Calculated properties

Crystal  Symmetry  Functional  Formation energy relative to the convex hull [meV per atom]  E_coh per atom [eV/atom]  DOS at the Fermi level [per eV per atom]  γ_band [mJ/(mol K²)]  ρ [g cm⁻³]
GaRh₄La₂P₃  No. 115  r²SCAN  64  5.41  0.68  16.1  8.22